monoclinic MgZnSi2O6 (space group C2/c, No. 15), 300 K by r²SCAN => force from third-order IFCs as % of that from second-order IFCs at classical thermal displacements 13, four-phonon scattering as a percentage of all scattering of heat-carrying phonons 8, percentage of lattice thermal conductivity from wave-like tunnelling 8
monoclinic Y2IrSi2 (space group C2/m, No. 12), recoil-free γ-ray resonance absorption by iridium-193 by r²SCAN => Ir Mössbauer isomer shift with respect to iridium metal 0.08 mm/s